DFT results

* GaRh₂LaP (#129): r2SCAN energy above the hull (EAH) 51 meV atom⁻¹, energy of cohesion 5.29 eV/atom, DOS(E_F) 0.68 per eV per atom, band-structure Sommerfeld coefficient γ_band 8.05 mJ/(mol K²), D_calc 8.40 g/cm³
* VW8Mo4 (R-3m): r2SCAN energy above the hull (EAH) 10 meV atom⁻¹, energy of cohesion 7.03 eV/atom, DOS(E_F) 0.38 per eV per atom, band-structure Sommerfeld coefficient γ_band 11.8 mJ/(mol K²), D_calc 15.59 g/cm³, ΔH_f (incl. SOC) -0.023 eV/atom
* AlMgB₄ (#55): r2SCAN energy above the hull (EAH) 44 meV atom⁻¹, energy of cohesion 5.15 eV/atom, DOS(E_F) 0.08 per eV per atom, band-structure Sommerfeld coefficient γ_band 1.14 mJ/(mol K²), D_calc 2.81 g/cm³
* Co₄NdB₄ (#86): r2SCAN energy above the hull (EAH) 0.0 meV atom⁻¹, DOS(E_F) 0.42 per eV per atom, band-structure Sommerfeld coefficient γ_band 8.82 mJ/(mol K²), D_calc 7.54 g/cm³, total mag. moment w/o 4f contribution 0.00 μB per formula unit